{"formula": "beta-Ga2O3", "case": "N on the O site", "xc": "the study of a defect in DD-RSH-CAM (with r2SCAN's lattice and size correction)", "defect's donor level by DD-RSH-CAM, below the conduction-band bottom [eV]": 3.16, "defect's acceptor level by DD-RSH-CAM, above the valence-band top [eV]": 4.32, "defect's deepest level by DD-RSH-CAM, from the nearer band edge [eV]": 2.57}
{"formula": "KTl7U2O10", "sg": "P1", "case": "N on the O site", "xc": "the study of a defect in DD-RSH-CAM (on r2SCAN's structures)", "defect's donor level by DD-RSH-CAM, below the conduction-band bottom [eV]": 2.03, "defect's acceptor level by DD-RSH-CAM, above the valence-band top [eV]": 1.22, "defect's deepest level by DD-RSH-CAM, from the nearer band edge [eV]": 1.22}
{"formula": "monoclinic HfO2", "sg": "P21/c", "case": "Bi on Hf's site", "xc": "the study of a defect in DD-RSH-CAM (with r2SCAN's lattice and size correction)", "defect's donor level by DD-RSH-CAM, below the conduction-band bottom [eV]": 4.41, "defect's acceptor level by DD-RSH-CAM, above the valence-band top [eV]": 2.46, "defect's deepest level by DD-RSH-CAM, from the nearer band edge [eV]": 2.46}